Computed values

Compound; Symmetry; Functional; Result
CsCl-type NiBe; -; PBE; "unit cell volume (Z = 1) 17.82 Å³; volume per atom 8.908 Å³"
scheelite-type ZrGeO4; -; PET-OMAD-S (machine-learned potential); unit cell volume (24 atoms) 249.3 Å³
V4NiPd; Cmmm; HSE06; "unit cell volume (Z = 2) 153.3 Å³; volume per atom 12.77 Å³"
BiSbSeTe2; C2/m; PBE+D3(BJ); "unit cell volume (20 atoms) 614.3 Å³; volume per atom 30.71 Å³"
In2Ga6AsP3Sb4; Fmm2; PET-OMat-S (machine-learned potential); "unit cell volume 1733 Å³; number of formula units Z 4"
RuSe2; C2/m; r2SCAN+D3(BJ); "unit cell volume (Z = 4) 242.3 Å³; volume per atom 20.19 Å³"
zircon DyVO4; -; r²SCAN; unit cell volume (24 atoms) 318.0 Å³
Ba3FeWN5; Pnnm; r²SCAN; "unit cell volume 814.8 Å³; number of atoms in the cell 40; volume per atom 20.37 Å³"
Chevrel-phase Mo3Te4; -; PET-MAD-S 1.6 (machine-learned potential); "unit cell volume (hexagonal axes) 1107 Å³; number of formula units Z 6"
Tl; P63/mmc; LDA; "unit cell volume 54.11 Å³; number of atoms in the cell 2"
Mo2AsP2; Cm; PBEsol; "unit cell volume 311.4 Å³; number of formula units Z 4"
Cd4HgS4Se; R3m; LDA; "unit cell volume (hexagonal axes) 753.4 Å³; number of formula units Z 3"
BaSrZr2O6; P4/mmm; PET-OMat-S (machine-learned potential); "unit cell volume 148.6 Å³; number of formula units Z 1; volume per atom 14.86 Å³"
InGa7Se6S2; P3m1; r2SCAN+D3(BJ)-ATM; "unit cell volume 392.6 Å³; number of formula units Z 1"
delafossite CuAlO2; R-3m; PBEsol; unit cell volume (hexagonal axes, 12 atoms) 119.1 Å³
CrPdAs; Pnma; r²SCAN; "unit cell volume 186.4 Å³; number of atoms in the cell 12"
SrCa5Pt3Li3; Cm; CHGNet 0.3.0 (machine-learned potential); unit cell volume (24 atoms) 678.4 Å³
In6Se3TeS2; Cm; PBE+D3(BJ); "unit cell volume 705.7 Å³; number of atoms in the cell 24"
BaCa3Ag2; P4mm; HISS; "unit cell volume 213.1 Å³; number of formula units Z 1; volume per atom 35.52 Å³"
SrZnSb3; C2/m; r²SCAN; unit cell volume (Z = 8) 1165 Å³
Hf2Se3; R-3; r²SCAN; "unit cell volume (hexagonal axes) 687.6 Å³; number of formula units Z 6"
BaSrNiO3; Imm2; PBEsol; unit cell volume (12 atoms) 182.5 Å³
SnSi2; I-4m2; PBE; "unit cell volume 302.4 Å³; number of atoms in the cell 12"
ordered In0.5Ga0.5Bi; P4/nmm; r2SCAN+rVV10; "unit cell volume 230.4 Å³; number of atoms in the cell 8"